Computed values

tetragonal ordered ZnGe0.5Si0.5P2 (space group No. 82) by PBEsol+U => electron effective mass m* 0.45 m_0
orthorhombic ordered RbKCdSn0.5Si0.5 (space group No. 38) by r2SCAN => electron effective mass m* 0.58 m_0
triclinic ordered Mg0.2Zn0.6Cd0.2Te (space group No. 1) by PBEsol => electron effective mass m* 0.10 m_0
cubic LaBa2SbO6 (space group No. 225) by r2SCAN => electron effective mass m* 0.58 m_0